According to Boltzmann equation in r2SCAN+U, Ge1 O6 W2 (P42/mnm) (temperature: 300) (remark: without scattering by spins) has an isotropically averaged lattice contribution to the thermal conductivity at 300 K (DFT+U, r2SCAN functional) of 14.2 W/m-K, a r2SCAN+U BTE phonon thermal conductivity κ_ph in the direction of poorest heat conduction at 300 K of 11.48 W/m-K and a ratio of maximum to minimum directional lattice thermal conductivity at 300 K from the Boltzmann transport equation with r2SCAN+U of 1.36.
According to Boltzmann equation in r2SCAN+U, Cu3CoRh2O6 (P-3m1) (temperature: 300) has an isotropically averaged lattice contribution to the thermal conductivity at 300 K (DFT+U, r2SCAN functional) of 59.6 W/m-K, a r2SCAN+U BTE phonon thermal conductivity κ_ph in the direction of poorest heat conduction at 300 K of 47.75 W/m-K, a ratio of maximum to minimum directional lattice thermal conductivity at 300 K from the Boltzmann transport equation with r2SCAN+U of 1.37, a mean phonon Γ/ω at 300 K (r2SCAN+U BTE) of 0.96 % and a κ_C/(κ_P + κ_C) at T = 300 K (r2SCAN+U phonon BTE) of 0.37 %.